Computed values

- amorphous C95H5 at 3.389 g/cm³: r2SCAN+rVV10 (remark: a learned potential made the glass; the glass is under strong stress; this method failed its lab check; its conductivities tend to be low) Allen-Feldman thermal conductivity (600 K) 4.24 W/(m K)
- Li3 Sb2 Yb1 in No. 164: DFT (r2SCAN) states at the Fermi level per eV per atom of its element (Yb 5d) 0.17, states at the Fermi level per eV per atom of its element (Yb 4f) 2.97, states at the Fermi level per eV per atom of its element (Sb 5s) 0.006, states at the Fermi level per eV per atom of its element (Sb 5p) 0.57
- (112)-oriented AgMg$_{2}$AlS$_{4}$ surface in No. 121: r2SCAN+rVV10 surface energy 0.88 J/m²
- BeZn$_{6}$S$_{7}$ in No. 160: WC calculated band gap 2.16 eV
- B5As4P in I-4: G0W0 with spin-orbit coupling calculated band gap 1.99 eV
- FeNi$_{3}$Al in No. 12: DFT (r2SCAN) mean Bader basin volume (Fe) 11.9 Å³, mean Bader basin volume (Ni) 12.9 Å³, mean Bader basin volume (Al) 5.7 Å³
- Sc3IrAl3Si2 in P-62m: DFT (r2SCAN) mean Bader basin volume (Sc) 11.3 Å³, mean Bader basin volume (Ir) 36.8 Å³, mean Bader basin volume (Al) 8.0 Å³, mean Bader basin volume (Si) 29.4 Å³
- Cs$_{4}$CdBi$_{2}$ in No. 166: hybrid DFT (HSE06) calculated band gap 0.96 eV
- NbW$_{2}$S$_{5}$Te in No. 8, sheet, 1 layer: DFT (r2SCAN) density of states within about 0.2 eV of the Fermi level 0.330 states/eV per atom
- m-ZrO$_{2}$, pair made of a Hf-for-Zr substitution and a Si-for-Zr substitution (Hf$_{\mathrm{Zr}}$–Si$_{\mathrm{Zr}}$): PBE0 transition level above valence band (+1/0) 1.11 eV, transition level above valence band (0/-1) 5.09 eV
- Rb5Te2Br2 in Cmce: r2SCAN+rVV10 magnetic moment 0.11 μB per atom
- K2(AsF6)F2 in C2/m: DFT (r2SCAN) quadrupole coupling size (As) 17.4 MHz, highest NQR line (As) 8.75 MHz
- InYAl$_{2}$N$_{4}$ in No. 156, +3% biaxial strain in the (0001) plane, other dimensions held: PET-OMat-S (machine-learned potential) energy relative to the unstrained cell 22.07 meV/atom, mean in-plane stress, positive in tension 7.982 GPa
- ZnAlCrO$_{4}$ in No. 74: r2SCAN+U distance to the next valence band of its spin 0.00 eV
- Sm$_{2}$CrMoO$_{8}$ in No. 119: MACE-MPA-0 (machine-learned potential) volume 15.3 Å³ per atom
- SrSnV$_{2}$O$_{8}$ in No. 15, Li-for-Sr substitution (Li$_{\mathrm{Sr}}$), in the growth that favours it most: r2SCAN with HSE06 band edges (remark: further charges may be stable) formation energy with Fermi level in mid gap 1.28 eV
- Sc$_{3}$TaN$_{4}$ in No. 65: DFT (r2SCAN) unscreened plasma energy of free electrons 5.71 eV, least unscreened plasma energy over polarisations 5.29 eV, lowest plasmon 2.38 eV, width of clear window above plasmon 0.34 eV, plasmonic quality −ε1/ε2 at 633 nm 2.3, sunlight absorbed by an opaque piece 36 %
- TiVCu in P4/nmm: DFT (r2SCAN) magnetic moment 0.00 μB per atom
- MgFeGe$_{2}$O$_{6}$ in No. 14: r2SCAN+U magnetic moment 0.00 μB per atom
- ScSbO$_{4}$ in No. 15: DFT (r2SCAN) electron density of states mass 0.49 m_e, effective density of conduction states at 300 K 8.5e+18 per cm³, distance to the next conduction band 0.73 eV, hole mass 3.9 m_e, hole density of states mass 4.4 m_e, effective density of valence states at 300 K 2.3e+20 per cm³
- Hf$_{5}$ZrN$_{5}$ in No. 12: DFT (r2SCAN) states at the Fermi level 0.30 per eV per atom
- Cd$_{2}$HgS$_{3}$ in No. 156: PET-OMAD-S (machine-learned potential) bulk modulus 60 GPa
- tetragonal AlInAs$_{2}$(100) [zincblende (110)] covered by tetragonal InGaP$_{2}$(112) [zincblende (110)], lattice match 4: r2SCAN+rVV10 with dielectric-dependent hybrid r2SCAN band edges (remark: not checked against measurements) valence offset (film less substrate) -0.23 eV, conduction offset (film less substrate) 0.08 eV
- LiTaO$_{2}$ in No. 194, vacancy on the Ta sublattice (V$_{\mathrm{Ta}}$): r2SCAN with HSE06 band edges transition level above valence band (+1/0) 0.30 eV, transition level below conduction band (+1/0) 2.39 eV, transition level above valence band (0/-1) 0.64 eV, transition level below conduction band (0/-1) 2.06 eV, transition level above valence band (-1/-2) 1.12 eV, transition level below conduction band (-1/-2) 1.58 eV